r²SCANh gives Zn16Al16O15N16Se (space group Cm) a volume of the conventional unit cell (Z = 2) of 1436 Å³.